Calculated properties

At the PBEsol+DMFT level, YScTi (I4mm) shows an electronic heat capacity coefficient γ of 12.885 mJ/(mol K²).

At the PBEsol+DMFT level, Ta3Mo (P4/nmm) shows an electronic heat capacity coefficient γ of 11.376 mJ/(mol K²).

According to PBEsol+DMFT, Cr3N (#187) has an electronic heat capacity coefficient γ of 25.928 mJ/(mol K²).

According to PBEsol+DMFT, IrCo2Ni2 (#12) has an electronic heat capacity coefficient γ of 52.55 mJ/(mol K²).

According to PBEsol+DMFT, Co2GaGe (#225) (+4.5% (001) biaxial strain, out-of-plane dimension fixed) has an electronic heat capacity coefficient γ of 20.300 mJ/(mol K²).

At the PBEsol+DMFT level, Pb2NiN2 (I4/mmm) (on the lattice of Ca2NiN2) shows an electronic heat capacity coefficient γ of 6.380 mJ/(mol K²).

At the PBEsol+DMFT level, Ti2Pt3Zn (#12) shows an electronic heat capacity coefficient γ of 15.414 mJ/(mol K²).

At the PBEsol+DMFT level, a film with its surfaces parallel to the (001) planes of Ni3Bi2Te2 (slab thickness of about 12 Å, indexed in the ordered cell, Bi atoms nearest the surface replaced with P) shows an electronic heat capacity coefficient γ of 15.442 mJ/(mol K²).

At the PBEsol+DMFT level, V5Ge3 (P63/mcm) shows an electronic heat capacity coefficient γ of 28.352 mJ/(mol K²).

According to PBEsol+DMFT, Cr2CN (#59) has an electronic heat capacity coefficient γ of 6.840 mJ/(mol K²).

At the PBEsol+DMFT level, CoZn6Pd (#123) shows an electronic heat capacity coefficient γ of 12.080 mJ/(mol K²).

According to PBEsol+DMFT, CoGaSn (#216) has an electronic heat capacity coefficient γ of 6.015 mJ/(mol K²).

At the PBEsol+DMFT level, FeNiAs (#189) shows an electronic heat capacity coefficient γ of 40.05 mJ/(mol K²).

According to PBEsol+DMFT, ScBi3Ru2O9 (#12) (P = 20 GPa) has an electronic heat capacity coefficient γ of 38.91 mJ/(mol K²).

At the PBEsol+DMFT level, Mg3HfTi2Ag6 (Cmmm) (+2% uniaxial strain along [100]) shows an electronic heat capacity coefficient γ of 42.25 mJ/(mol K²).

According to PBEsol+DMFT, Ni2CoPb (#216) (same cell size and shape as Ni2CoSn) has an electronic heat capacity coefficient γ of 9.204 mJ/(mol K²).

At the PBEsol+DMFT level, ordered Zr1.5Ti0.5CPb (#156) shows an electronic heat capacity coefficient γ of 4.920 mJ/(mol K²).

At the PBEsol+DMFT level, MoFe2Pt (#119) shows an electronic heat capacity coefficient γ of 33.964 mJ/(mol K²).

At the PBEsol+DMFT level, ordered Ni5Sn0.5Si0.5 (#12) shows an electronic heat capacity coefficient γ of 30.618 mJ/(mol K²).

According to PBEsol+DMFT, the (100) MgNi2Si2 surface (#139) (5.7 Å thick) has an electronic heat capacity coefficient γ of 6.155 mJ/(mol K²).

At the PBEsol+DMFT level, Co6Sn5Al (#65) (+2.4% (010) biaxial strain) shows an electronic heat capacity coefficient γ of 73.94 mJ/(mol K²).

At the PBEsol+DMFT level, the (100) Ir3Co surface (#44) (4.0 Å thick) shows an electronic heat capacity coefficient γ of 38.552 mJ/(mol K²).

According to PBEsol+DMFT, the (100) TiV2N surface (#129) (6.0 Å thick) has an electronic heat capacity coefficient γ of 15.208 mJ/(mol K²).

At the PBEsol+DMFT level, the (110) surface of Zr2MnRh (P4/mmm) (4.5 Å film) shows an electronic heat capacity coefficient γ of 8.244 mJ/(mol K²).

According to PBEsol+DMFT, LaYPd2 (#123) has an electronic heat capacity coefficient γ of 7.948 mJ/(mol K²).

According to PBEsol+DMFT, Co4Rh (#87) (P = 16 GPa) has an electronic heat capacity coefficient γ of 41.710 mJ/(mol K²).

According to PBEsol+DMFT, CoAu3In4 (#164) has an electronic heat capacity coefficient γ of 13.472 mJ/(mol K²).

At the PBEsol+DMFT level, HfNi6Ge6 (#191) (-0.75% (0001) biaxial strain) shows an electronic heat capacity coefficient γ of 23.56 mJ/(mol K²).

According to PBEsol+DMFT, Fe2CoAlC (#123) has an electronic heat capacity coefficient γ of 29.100 mJ/(mol K²).

At the PBEsol+DMFT level, VSe2 (#160) (P = 2 GPa) shows an electronic heat capacity coefficient γ of 13.638 mJ/(mol K²).

According to PBEsol+DMFT, RuIr3 (#47) has an electronic heat capacity coefficient γ of 8.884 mJ/(mol K²).

According to PBEsol+DMFT, Zr2WMo3 (R-3m) has an electronic heat capacity coefficient γ of 7.584 mJ/(mol K²).